DFT (PBEsol) gives orthorhombic TaVW2 in Imm2, no. 44 a conventional cell volume (8 atoms) of 123.5 Å³.
r2SCAN meta-GGA gives trigonal Cd2Zn4S3Se3 in P3m1, no. 156 a unit cell volume of 275.6 Å³ and a number of formula units Z of 1.
vdW-DF-C09 gives cubic TaIrTiAl in F-43m, no. 216 (remark: not the ground state) a unit-cell volume (Z = 4) of 248.3 Å³ and a volume per atom of 15.52 Å³.
r2SCAN meta-GGA gives Mg3Mn2HgTe6 in P3m1 (remark: not the ground state) a unit-cell volume of 402.5 Å³ and a number of atoms in the cell of 12.
r2SCAN+rVV10 gives orthorhombic Ca3GeSe2S2 in Pmn2_1, no. 31 a cell volume V (Z = 2) of 377.4 Å³.
r2SCAN+D4 predicts that As4S7 in C2/m has a unit cell volume (44 atoms) of 1258 Å³ and a volume per atom of 28.60 Å³.
HSE06 hybrid DFT predicts that CaTaN2 in I41/amd has a volume of the unit cell of 188.9 Å³ and a number of formula units Z of 4.
DFT (PBE) predicts that SnPb5Ge6 in P-4m2 has a volume of the unit cell of 394.9 Å³ and a number of atoms in the cell of 12.
PBE+U predicts that ZnCrAlO4 in Imma has a unit cell volume of 288.7 Å³, a number of formula units Z of 4 and a volume per atom of 10.31 Å³.
r2SCAN meta-GGA gives Ta3TiCo2 in Fmm2 a volume of the conventional unit cell of 361.8 Å³, a number of formula units Z of 4 and a volume per atom of 15.08 Å³.
PET-OMat-S (machine-learned potential) predicts that tetragonal V5Al4 in I4/mmm, no. 139 has a cell volume V of 258.0 Å³ and a number of atoms in the cell of 18.
r2SCAN meta-GGA predicts that tetragonal AuO2 in P4_2/mnm, no. 136 has a conventional cell volume (Z = 2) of 71.20 Å³.